Simulation summary

Calculations on ordered NiI1.5Cl0.5 [C2/m, No. 12] with r²SCAN+U+rVV10 yield a calculated Eg of 1.44 eV. With r²SCAN, we obtain for the (110) face of CoNiSi [Pnma, No. 62] (thickness t = 5.9 Å) a work function of 4.79 eV. Calculations on Ba6BiTe2At3 [C2/m, No. 12] with r²SCAN+rVV10 yield a calculated band gap with SOC of 0.00 eV. With HSE06, we obtain for Nb-site Ti (Ti_Nb) in double perovskite Ba2InNbO6 (remark: further charges may be stable) a transition level (+/-) above Ev of 0.95 eV and a transition level (+/-) below Ec of 4.17 eV. With r²SCAN, we obtain for FeSi-type RuSi a maximum longitudinal piezoelectric stress coefficient of 1.46 C m⁻², a maximum longitudinal piezoelectric coefficient d33* of 4.9 pC/N, a max. shear d coefficient of 8.5 pC/N, a magnitude of the hydrostatic piezoelectric coefficient dh of 0.0 pC/N, a maximum longitudinal piezoelectric voltage coefficient of 10.9 mV m/N and a (k_t²)_max of 1.1 %. Calculations on C20H12Cd3N2O12 [P-1, No. 2] with r²SCAN+rVV10 yield an avg. Bader charge (N) of -1.20 e, an avg. Bader charge (H) of 0.16 e, an avg. Bader charge (Cd) of 1.40 e, an avg. Bader charge (C) of 0.57 e and an avg. Bader charge (O) of -1.26 e. Calculations on Y2(CN2)3 [R-3c, No. 167] with the study of doping limits (r²SCAN, against HSE06's band edges) yield an upper limit of the Fermi level under n-type doping, measured down from the CBM of 0.57 eV, a lowest Fermi level attainable by p-type doping, referenced to the VBM of 2.09 eV and a higher of the two doping limits, each measured into the gap from its band edge of 2.09 eV. With r²SCAN+rVV10, we obtain for C19H15BrO3 [P-1, No. 2] an E(VB) − E(VB−1) of 0.09 eV. With r²SCAN, we obtain for BaYF5 [C2/c] a heat of formation of -4.38 eV/atom. Calculations on Sr2Ca3Bi2Cu4O12 [I4/mmm, No. 139] with r²SCAN+rVV10 (remark: has imaginary modes; without LO-TO splitting) yield a highest phonon wavenumber at q = 0 (without LO–TO splitting) of 680 cm⁻¹. Calculations on Au8In3Ge2 [C2/m] with r²SCAN yield an Au 5d PDOS at EF (states/eV/Au atom) of 0.080, an In 5s PDOS at EF (states/eV/In atom) of 0.14, an In 5p PDOS at EF (states/eV/In atom) of 0.32, a Ge 4s PDOS at EF (states/eV/Ge atom) of 0.062 and a Ge 4p PDOS at EF (states/eV/Ge atom) of 0.39. With PET-OMAD-S (machine-learned potential), we obtain for Nb3W2 [R-3m, No. 166] a frequency of the lowest Γ-point optical mode (negative values denote imaginary frequencies) of 132.9 cm⁻¹. Calculations on Ba4FeOs2O12 [R-3m, No. 166] with r²SCAN yield a Fermi-level DOS including spin-orbit effects of 0.38 per eV per atom. With r²SCAN+rVV10, we obtain for the (001) face of AgIn3P2Te2 [P-4m2, No. 115] a depth of the conduction band minimum below the vacuum level in semilocal DFT of 4.30 eV and a depth of the valence band maximum below the vacuum level in semilocal DFT of 4.77 eV. Calculations on FrGdHgS3 [Cmcm] with r²SCAN+rVV10 yield a Hg–S nearest-neighbor distance of 2.47 angstrom, a Gd–S nearest-neighbor distance of 2.81 angstrom and a Fr–S nearest-neighbor distance of 3.55 angstrom. Calculations on the K–SiGe(110) interface with r²SCAN with HSE06 band edges (remark: this method failed a lab check: a barrier's change between two contacts on one III–V crystal; this method failed a lab check: a barrier's change between two nitrides or other such compounds on Si or Ge) yield an electron barrier height of 0.793 eV and a hole barrier height of 0.241 eV. Calculations on ordered K0.5Na0.5PbF3 [P2_1/c, No. 14] with r²SCAN + SOC yield an energy separation of the spin-split valence bands of 0.00 meV, a k-linear spin-splitting coefficient of the valence band of 0.00 eV Å, a conduction band spin-splitting energy of 0.00 meV and a CB spin-splitting coefficient α of 0.00 eV Å. Calculations on 1:2 ordered perovskite Ba3ZnTa2O9 with r²SCANh, of the electrons alone, at long wavelengths yield a birefringence Δn of 0.016 and an index of refraction (n) of 2.067. Calculations on ordered Mg0.5Cd0.25Zn0.25S [I-42m, No. 121] with LC-ωPBE yield a calculated minimum vertical band gap of 8.487 eV. Calculations on BaTl2Se4 [Cccm, No. 66] with PBEsol yield a frequency of the lowest Γ-point optical mode (negative values denote imaginary frequencies) of 25.47 cm⁻¹. Calculations on YZnSi [P-6m2, No. 187] with r²SCAN yield a Drude plasma frequency of 4.48 eV, a √⟨v_F²⟩ of 6.18 ×10⁵ m/s, a ρ0 × λ of 15.6 ×10⁻¹⁶ Ω m², a lowest plasma frequency ωp of 4.03 eV, a maximum plasma frequency of 4.68 eV and a resistivity scaling figure of merit ρλ for the best axis of 14.9 ×10⁻¹⁶ Ω m². With PBEsol, we obtain for CsPrCdSe3 [Cmcm] (-3% biaxial strain in the (001) plane, other dimensions held) a density of electronic states g(E) within roughly 0.4 eV on either side of the Fermi level of 0.937 states/eV per atom, a spin polarisation near the Fermi level of 99.99 %, a largest local magnetic moment (spin contribution) of 2.024 Bohr magnetons and an average in-plane stress (tensile positive) of -1.918 GPa. Calculations on ErFe2Ga2C [P4/mmm, No. 123] with r²SCAN yield a heat of formation of -0.28 eV/atom. Calculations on ZrCuAgSi2 [F222] with PBEsol (remark: doubtful: it relaxed to a cell whose proportions differ from the given one's by over 8%) yield a calculated Eg of 0.00 eV.